Calculated properties

At the PET-MAD-S 1.6 (machine-learned potential) level, Nb6Ag3Hg (space group Amm2, No. 38) shows a unit cell volume (Z = 2) of 361.4 Å³ and a volume per atom of 18.07 Å³.
According to r2SCAN, EuB4O7 (space group P1, No. 1) has a unit cell volume (Z = 1) of 108.4 Å³.
At the r2SCAN level, InAl3As4 (space group P-43m, No. 215) shows a unit cell volume of 193.0 Å³ and a number of atoms in the cell of 8.
According to r2SCAN, Hf3GaO (space group Cmcm, No. 63) has a unit cell volume of 324.5 Å³, a number of formula units Z of 4 and a volume per atom of 16.23 Å³.
At the r2SCAN level, Ni2InAs (space group Pmmn, No. 59) shows a unit cell volume of 123.4 Å³ and a number of formula units Z of 2.
According to SevenNet-0 (machine-learned potential), CdZn4S5 (space group R3m, No. 160) has a unit cell volume (hexagonal axes) of 640.4 Å³, a number of formula units Z of 3 and a volume per atom of 21.35 Å³.
According to r2SCAN+rVV10, B2O3 (space group I2_13, No. 199) has a unit cell volume of 2546 Å³ and a number of atoms in the cell of 60.
At the r2SCAN level, HoPdSn (space group P-62m, No. 189) shows a unit cell volume (Z = 3) of 192.2 Å³ and a volume per atom of 21.35 Å³.
At the r2SCAN+rVV10 level, Bi3InTe6 (space group Cmc2_1, No. 36) shows a unit cell volume of 1406 Å³ and a number of atoms in the cell of 40.
According to r2SCAN, Ba3Sr3NbO8 (space group R-3m, No. 166) has a unit cell volume (hexagonal axes) of 857.7 Å³, a number of atoms in the cell of 45 and a volume per atom of 19.06 Å³.
At the PET-OMAD-S (machine-learned potential) level, MgGeN2 (space group R-3m, No. 166) shows a unit cell volume (hexagonal axes) of 113.5 Å³, a number of atoms in the cell of 12 and a volume per atom of 9.458 Å³.
According to WC, AgAlGeSeS3 (space group P1, No. 1) has a unit cell volume of 155.9 Å³ and a number of atoms in the cell of 7.
At the r2SCAN+rVV10 level, Ta2NbVS8 (space group Pmm2, No. 25) shows a unit cell volume of 232.9 Å³ and a number of formula units Z of 1.
According to r2SCAN, Ba2MgB2S6 (space group C2/m, No. 12) has a unit cell volume (Z = 2) of 499.0 Å³.
According to r2SCAN, TaIrSn (space group F-43m) has a unit cell volume of 237.4 Å³, a number of atoms in the cell of 12 and a volume per atom of 19.78 Å³.
According to r2SCAN, B4C (space group Cc, No. 9) has a unit cell volume of 433.2 Å³ and a number of atoms in the cell of 60.
At the LDA level, Ga4TeSe2S (space group R3m, No. 160) shows a unit cell volume (hexagonal axes, 24 atoms) of 572.8 Å³.
At the rVV10 level, GeSb2Se2Te2 (space group Cm, No. 8) shows a unit cell volume (Z = 4) of 839.7 Å³.
According to PBE+U, Li2TmNiO4 (space group P3_121, No. 152) has a unit cell volume of 278.6 Å³ and a number of atoms in the cell of 24.
According to rev-vdW-DF2, PbO (space group P4/nmm, No. 129) has a unit cell volume of 75.34 Å³ and a number of atoms in the cell of 4.
At the CHGNet 0.3.0 (machine-learned potential) level, Fe2O3 (space group R-3c, No. 167) shows a unit cell volume (hexagonal axes, 30 atoms) of 320.1 Å³ and a volume per atom of 10.67 Å³.
At the PET-OMat-S (machine-learned potential) level, TiCuZn (space group P4mm, No. 99) shows a unit cell volume (6 atoms) of 86.50 Å³.
According to r2SCAN+D4, GaGeSe (space group R-3m) has a unit cell volume (hexagonal axes, 18 atoms) of 432.4 Å³.
At the r2SCAN+rVV10 level, Na4FeO4 (space group P-1) shows a unit cell volume (Z = 2) of 231.5 Å³ and a volume per atom of 12.86 Å³.
At the r2SCANh level, Cd2(SeO3)(SeO4) (space group Cm) shows a unit cell volume of 347.4 Å³ and a number of atoms in the cell of 22.
At the SCAN level, SrCaSb2O2Se3 (space group Cm, No. 8) shows a unit cell volume (Z = 2) of 412.8 Å³.
According to GFN1-xTB (tight binding), W2Mo2S7Se (space group Pm, No. 6) has a unit cell volume of 208.8 Å³ and a number of formula units Z of 1.
At the r2SCAN+U level, K5V3F14 (space group Cccm) shows a unit cell volume of 1346 Å³ and a number of atoms in the cell of 88.
At the r2SCAN level, AgCuSe (space group Cmcm, No. 63) shows a unit cell volume of 251.2 Å³ and a number of formula units Z of 4.
At the HSE06 level, Ba2ZnBi2 (space group Ibam) shows a unit cell volume (20 atoms) of 759.0 Å³.
According to PET-OMAD-S (machine-learned potential), InAl2P2N (space group P3m1) has a unit cell volume (Z = 1) of 111.4 Å³.
At the r2SCAN level, FeNiSb4 (space group P2/m, No. 10) shows a unit cell volume of 124.9 Å³ and a number of atoms in the cell of 6.